Compound  Space group  Functional  Result
monoclinic Ba2AlSiP  P21/m, no. 11  r²SCAN+rVV10  barycentre of the filled part of the P 3p band referenced to the valence band edge Ev -1.74 eV
monoclinic Pb3HgBr6  P21/m, no. 11  r²SCAN+rVV10  barycentre of the filled part of the Br 4p band referenced to the valence band edge Ev -1.99 eV
CaLaAgS3  Cmcm  r²SCAN  barycentre of the filled part of the S 3p band referenced to the valence band edge Ev -2.05 eV
monoclinic BaGa2I8  C2/m, no. 12  r²SCAN+rVV10  barycentre of the filled part of the I 5p band referenced to the valence band edge Ev -1.33 eV
rhombohedral C18H48Ge5  R3, no. 146  r²SCAN+rVV10  barycentre of the filled part of the H 1s band referenced to the valence band edge Ev -4.98 eV
triclinic CeS2I2  P-1, no. 2  r²SCAN+rVV10  barycentre of the filled part of the I 5p band referenced to the valence band edge Ev -1.64 eV
monoclinic Cu2Al2TeSe3  C2, no. 5  r²SCAN  barycentre of the filled part of the Te 5p band referenced to the valence band edge Ev -3.12 eV; 4p orbital population per Se atom (occupied states) 4.7; barycentre of the filled part of the Se 4p band referenced to the valence band edge Ev -3.90 eV
double perovskite Cs2LiGdCl6  -  r²SCAN+rVV10  barycentre of the filled part of the Cl 3p band referenced to the valence band edge Ev -1.06 eV
InSBr  P3m1  r²SCAN+rVV10  barycentre of the filled part of the Br 4p band referenced to the valence band edge Ev -1.95 eV
tetragonal Cs2InI5  I4mm, no. 107  r²SCAN+rVV10  barycentre of the filled part of the I 5p band referenced to the valence band edge Ev -1.23 eV
monoclinic Rb2UBr4Cl2  C2/m, no. 12  r²SCAN+U  barycentre of the filled part of the Br 4p band referenced to the valence band edge Ev -1.91 eV; 3p orbital population per Cl atom (occupied states) 5.4; barycentre of the filled part of the Cl 3p band referenced to the valence band edge Ev -2.59 eV
K2Na3TlCl6  C2/m  r²SCAN+rVV10  barycentre of the filled part of the Cl 3p band referenced to the valence band edge Ev -1.73 eV